Calculated properties

Na2OsO4 [P-62m], (21-30) surface, O-terminated, with NaO (out of NaO2), O, Na, Os (out of NaOs) and O beneath, from the bulk band edges by DFT (r2SCAN) => conduction band minimum below the vacuum level 3.75 eV
YAsSe [Pnma], (010) surface, 3.9 Å thick layer by hybrid DFT (HSE06) => conduction band minimum below the vacuum level 4.73 eV
Nb3TeCl7, neutral Va_{Cl} (site 3 of 3) in a sheet, periodic cell with 33 atoms by hybrid DFT (HSE06) (remark: doubtful) => conduction band minimum below the vacuum level 4.50 eV
ordered Cu2Cd0.5Zn0.5SnS4 [P-42m], (102) surface, terminated by half a plane of S, with Cu2CdSnS4 beneath, from the bulk band edges by hybrid DFT (HSE06) => conduction band minimum below the vacuum level 4.83 eV
SrMgB2O5 [P21/c], (10-1) surface, terminated by half a plane of Sr, with Mg, O, O, O, B4O4, O, O, O, Mg and 2 Sr beneath, from the bulk band edges by DFT (r2SCAN) => conduction band minimum below the vacuum level -0.52 eV
K-phase YSiO2N [C2/c], (110) surface, N-terminated, with Si beneath, from the bulk band edges by DFT (r2SCAN) => conduction band minimum below the vacuum level 1.24 eV
ordered In0.8Ga0.2As0.4Sb0.6 [I-4m2], (100) surface, 4.4 Å thick layer by AM05 => conduction band minimum below the vacuum level 4.02 eV
Ba3Bi2(PO4)4 [C2/c], (100) surface, ending in half a plane of Ba over O, from the bulk band edges by hybrid DFT (HSE06) => conduction band minimum below the vacuum level 0.13 eV
CuPt-ordered In0.5Ga0.5P, (01-18) surface, P-terminated, with InGaP beneath, from the bulk band edges by DFT (r2SCAN) => conduction band minimum below the vacuum level 4.30 eV
scheelite-type SrZnF4, (101) surface, F-terminated, with Zn beneath, from the bulk band edges by hybrid DFT (HSE06) => conduction band minimum below the vacuum level 2.35 eV
HfS3 (hafnium trisulphide) [Cmcm], (130) surface, S-terminated, with S (out of HfS), Hf (out of HfS), S and S beneath, from the bulk band edges by r2SCAN+rVV10 => conduction band minimum below the vacuum level 4.60 eV
CsPO2S [P-1], (001) surface, ending in S over Cs, from the bulk band edges by r2SCAN+rVV10 => conduction band minimum below the vacuum level 1.02 eV